crystal & symmetry & functional & unit cell volume (32 atoms) [Å³] \\
\hline
Sc$_{5}$Zn$_{2}$Sb & I4/mcm & r2SCAN & 677.4 \\